First-principles data

formula, space group, functional, remark, result
monoclinic In3Y2SbTe6, Cm, PET-OMAD-S (machine-learned potential), -, unit cell volume (Z = 2) 780.0 Å³
ScFeAl, Amm2, r2SCAN, -, unit cell volume (24 atoms) 389.0 Å³
YAgAu2, P4/mmm, PBEsol, -, cell volume V (4 atoms) 78.56 Å³; volume per atom 19.64 Å³
Laves phase KBi2, -, vdW-DF-cx, "doubtful: the k-mesh, or the interpolation on it, may be too coarse", conventional cell volume 851.2 Å³; number of atoms in the cell 24